Calculated properties

Within DFT (PBEsol), Co2Mn13 in C2/m (remark: doubtful) is found to have a unit cell volume (Z = 2) of 313.8 Å³ and a volume per atom of 10.46 Å³.

Th2N2ClF in P4/nmm was studied in DFT (r2SCAN), where its unit cell volume equals 213.4 Å³ and its number of atoms in the cell equals 12.

LaY in R-3m was studied in DFT (PBEsol), where its unit cell volume (hexagonal axes, 6 atoms) equals 193.8 Å³ and its volume per atom equals 32.30 Å³.

Within DFT (r2SCAN), magnesium carbodiimide (MgCN2) in R-3m is found to have a unit cell volume (hexagonal axes, Z = 3) of 130.3 Å³ and a volume per atom of 10.86 Å³.

Sn2Ca6NF in Fm-3m was studied in DFT (r2SCAN), where its unit cell volume (Z = 4) equals 935.6 Å³.

Within DFT (LDA), Cs2POF5 in I4mm is found to have a unit cell volume of 323.5 Å³ and a number of formula units Z of 2.

Within r2SCAN+rVV10, SmCsS2 in P63/mmc is found to have a unit cell volume (8 atoms) of 238.9 Å³.

Within r2SCAN+U+rVV10, MnCu5Br12 in C2/m is found to have a unit cell volume of 906.8 Å³ and a number of formula units Z of 2.